SnTiMoSe6 (space group Cm, no. 8) by rev-vdW-DF2 => volume of the unit cell 405.9 Å³, number of atoms in the cell 18
CsBeUS4 (space group P21/m) by r2SCAN+rVV10 => volume of the unit cell (14 atoms) 338.7 Å³